With r²SCAN, we obtain for Ni2In3 with Fe on 1 of 8 Ni sites a relative volume of formation of -11.22 %, a formation energy of -0.1618 eV/atom and an energy relative to the lowest-energy decomposition products of 0.0378 eV/atom. Calculations on NiSn with Cu on 4 of 10 Ni sites and In on 5 of 10 Sn sites with r²SCAN (remark: it fails the test of stability) yield a relative volume of formation of -6.58 %, a formation energy of -0.1193 eV/atom and an energy relative to the lowest-energy decomposition products of 0.0611 eV/atom. With r²SCAN, we obtain for CoSn with Pt on 4 of 12 Co sites and Pb on 2 of 12 Sn sites (remark: it fails the test of stability) a relative volume of formation of -9.76 %, a formation energy of -0.1082 eV/atom and an energy relative to the lowest-energy decomposition products of 0.1549 eV/atom. Calculations on bulk FeAl6 with r²SCAN yield a relative volume of formation of -4.32 %, a formation energy of -86.8 kJ/mol and an energy relative to the lowest-energy decomposition products of -8.4 kJ/mol. Calculations on NiSn with 2/10 substitution of Ni atoms by Cu and 4/10 substitution of Sn atoms by Sb with r²SCAN yield a relative volume of formation of -13.19 %, a formation energy of -0.2380 eV/atom and an energy relative to the lowest-energy decomposition products of -0.0158 eV/atom. Calculations on CuSn with 2/10 substitution of Cu atoms by Ag and 2/10 substitution of Sn atoms by Ga with r²SCAN yield a relative volume of formation of -3.22 %, a formation energy of -0.0169 eV/atom and an energy relative to the lowest-energy decomposition products of 0.041 eV/atom. With r²SCAN, we obtain for AgAl alloyed with Sb at 1 of 10 Al positions (remark: it fails the test of stability) a relative volume of formation of -1.55 %, a formation energy of 0.0219 eV/atom and an energy relative to the lowest-energy decomposition products of 0.068 eV/atom. With r²SCAN, we obtain for bulk Ni2Ga3 a relative volume of formation of -13.60 %, a formation energy of -206.10 kJ/mol, an energy relative to the lowest-energy decomposition products of -20.00 kJ/mol, an E of 196.000 GPa, a volume modulus of elasticity of 144.0 GPa and a shear modulus of 77.0 GPa. With r²SCAN, we obtain for Ag9In4 with 7/36 substitution of Ag atoms by Au and 3/16 substitution of In atoms by Ga a relative volume of formation of -5.92 %, a formation energy of -0.0901 eV/atom and an energy relative to the lowest-energy decomposition products of 0.035 eV/atom. With r²SCAN, we obtain for NiSn with 1/10 substitution of Ni atoms by Pd and 1/10 substitution of Sn atoms by Zn (remark: it fails the test of stability) a relative volume of formation of -8.40 %, a formation energy of -0.250 eV/atom and an energy relative to the lowest-energy decomposition products of 0.056 eV/atom. Calculations on Cu11Sb3 with 11/22 substitution of Cu atoms by Au and 3/6 substitution of Sb atoms by In with r²SCAN yield a relative volume of formation of -5.32 %, a formation energy of -0.00653 eV/atom and an energy relative to the lowest-energy decomposition products of 0.090 eV/atom. With r²SCAN, we obtain for CuGa2 alloyed with Al at 7 of 14 Ga positions a relative volume of formation of -2.44 %, a formation energy of -0.111 eV/atom and an energy relative to the lowest-energy decomposition products of 0.049 eV/atom. With r²SCAN, we obtain for Pt3In2 with Ga on 2 of 8 In sites a relative volume of formation of -3.91 %, a formation energy of -0.610 eV/atom and an energy relative to the lowest-energy decomposition products of -0.020 eV/atom. Calculations on Ni3Sn4 alloyed with Zn at 1 of 9 Ni positions with r²SCAN yield a relative volume of formation of -11.4 %, a formation energy of -0.212 eV/atom and an energy relative to the lowest-energy decomposition products of 0.0102 eV/atom. Calculations on bulk AuSn4 with r²SCAN yield a relative volume of formation of -0.192 %, a formation energy of -34.60 kJ/mol, an energy relative to the lowest-energy decomposition products of 15.0 kJ/mol, an E of 40.3 GPa, a volume modulus of elasticity of 61 GPa and a shear modulus of 14 GPa. With r²SCAN, we obtain for Ni3Ga4 a relative volume of formation of -15.8 %, a formation energy of -275.8 kJ/mol and an energy relative to the lowest-energy decomposition products of 7.7 kJ/mol. Calculations on Cu5Sn4 with 5/15 substitution of Cu atoms by Pt and 5/12 substitution of Sn atoms by Pb with r²SCAN (remark: it fails the test of stability) yield a relative volume of formation of -6.26 %, a formation energy of -0.183 eV/atom and an energy relative to the lowest-energy decomposition products of 0.084 eV/atom. With r²SCAN, we obtain for Ag3Sn with Pt on 5 of 18 Ag sites and Ga on 1 of 6 Sn sites (remark: it fails the test of stability) a relative volume of formation of -6.02 %, a formation energy of -0.158 eV/atom and an energy relative to the lowest-energy decomposition products of 0.13 eV/atom. Calculations on bulk Pd3Ga7 with r²SCAN yield a relative volume of formation of -5.59 %, a formation energy of -406 kJ/mol, an energy relative to the lowest-energy decomposition products of -22 kJ/mol, an E of 137 GPa, a volume modulus of elasticity of 109 GPa and a shear modulus of 53 GPa. With r²SCAN, we obtain for Cu9Ga4 alloyed with Pt at 4 of 36 Cu positions a relative volume of formation of -9.40 %, a formation energy of -0.197 eV/atom and an energy relative to the lowest-energy decomposition products of 0.0076 eV/atom. With r²SCAN, we obtain for bulk Ni3Sn a relative volume of formation of -15.2 %, a formation energy of -61.2 kJ/mol, an energy relative to the lowest-energy decomposition products of 2.92 kJ/mol, an E of 198 GPa, a volume modulus of elasticity of 187 GPa and a shear modulus of 75 GPa. Calculations on NiIn alloyed with Zn at 1 of 12 Ni positions with r²SCAN yield a relative volume of formation of -7.00 %, a formation energy of -0.212 eV/atom and an energy relative to the lowest-energy decomposition products of 0.013 eV/atom. With r²SCAN, we obtain for Ni3Sn2 with 6/12 substitution of Ni atoms by Au and 4/8 substitution of Sn atoms by Zn (remark: it fails the test of stability) a relative volume of formation of -3.15 %, a formation energy of -0.164 eV/atom and an energy relative to the lowest-energy decomposition products of 0.066 eV/atom. Calculations on Cu7In3 alloyed with Pb at 5 of 12 In positions with r²SCAN (remark: it fails the test of stability) yield a relative volume of formation of -8.22 %, a formation energy of 0.0626 eV/atom and an energy relative to the lowest-energy decomposition products of 0.085 eV/atom.